{"compound": "GeSiO4", "space_group": "I-4", "method": "r²SCAN", "maximum e33 over all directions [C/m²]": 0.18, "longitudinal d_max [pC/N]": 3.8, "highest piezoelectric d constant for shear deformation [pC/N]": 13.2, "absolute value of the hydrostatic piezoelectric charge coefficient [pC/N]": 0.0, "maximum longitudinal piezoelectric voltage coefficient [mV m/N]": 96.2, "largest electromechanical coupling k_t² [%]": 1.3}
{"compound": "AgGa5S8", "space_group": "P-42m", "method": "r²SCAN", "maximum e33 over all directions [C/m²]": 0.14, "longitudinal d_max [pC/N]": 2.6, "highest piezoelectric d constant for shear deformation [pC/N]": 5.6, "absolute value of the hydrostatic piezoelectric charge coefficient [pC/N]": 0.0, "maximum longitudinal piezoelectric voltage coefficient [mV m/N]": 33.7, "largest electromechanical coupling k_t² [%]": 0.3}
{"compound": "KLiSi2O5", "space_group": "P2_1", "method": "r²SCAN", "maximum e33 over all directions [C/m²]": 0.37, "longitudinal d_max [pC/N]": 3.0, "highest piezoelectric d constant for shear deformation [pC/N]": 4.7, "absolute value of the hydrostatic piezoelectric charge coefficient [pC/N]": 3.2, "maximum longitudinal piezoelectric voltage coefficient [mV m/N]": 56.3, "largest electromechanical coupling k_t² [%]": 2.2}
{"compound": "Cu3TaTeS3", "space_group": "R3m", "method": "r²SCAN", "maximum e33 over all directions [C/m²]": 0.17, "longitudinal d_max [pC/N]": 3.3, "highest piezoelectric d constant for shear deformation [pC/N]": 5.5, "absolute value of the hydrostatic piezoelectric charge coefficient [pC/N]": 2.2, "maximum longitudinal piezoelectric voltage coefficient [mV m/N]": 53.5, "largest electromechanical coupling k_t² [%]": 0.7}